DFT results

monoclinic ordered Si0.5Ge0.5S [Cm]; r²SCAN+D3(BJ); unit cell volume 183.6 Å³; number of atoms in the cell 8; volume per atom 22.95 Å³
trigonal lithium scandium telluride (LiScTe2) [P-3m1]; GGA-PBEsol; unit cell volume (Z = 1) 98.57 Å³
tetragonal intermetallic TiIn3 [I4/mmm]; GGA-PBEsol; unit cell volume 164.1 Å³; number of formula units Z 2; volume per atom 20.52 Å³
orthorhombic La4B7C9 [Imm2]; GGA-PBE; unit cell volume (40 atoms) 461.2 Å³
In4GaP5 [I-4]; DFT-LDA; unit cell volume (20 atoms) 475.2 Å³
V3RuTe6 [R-3]; GGA-PBEsol (remark: not the ground state); unit cell volume (hexagonal axes, 30 atoms) 673.3 Å³
Li2H6SO3 [Amm2]; rev-vdW-DF2; unit cell volume (24 atoms) 218.3 Å³; volume per atom 9.098 Å³
stannite Cu2ZnGeS4; r²SCAN; unit cell volume 297.3 Å³; number of formula units Z 2
GaSe [C2/m]; r²SCAN+rVV10; unit cell volume 592.1 Å³; number of formula units Z 12; volume per atom 24.67 Å³
AlB2-type AgB2; r²SCAN; unit cell volume 31.98 Å³; number of atoms in the cell 3; volume per atom 10.66 Å³
monoclinic ordered Hf0.5Ti0.5O2 [P21]; r²SCAN; unit cell volume 126.3 Å³; number of atoms in the cell 12
hexagonal cesium vanadium fluoride (Cs3VF8) [P63mc]; PBE+U; unit cell volume 492.0 Å³; number of formula units Z 2
GdRhAs [Pnma]; r²SCAN; unit cell volume 225.6 Å³; number of formula units Z 4
tetragonal ordered In2Te0.75Se4S0.25 [I4/m]; r²SCAN+rVV10; unit cell volume 1563 Å³; number of atoms in the cell 56
tetragonal titanium carbide (Ti4C3) [I4/mmm]; r²SCAN; unit cell volume 160.9 Å³; number of atoms in the cell 14
monoclinic intermetallic Sr2ZnGa2 [C2/m]; GGA-PBEsol; unit cell volume 507.1 Å³; number of formula units Z 4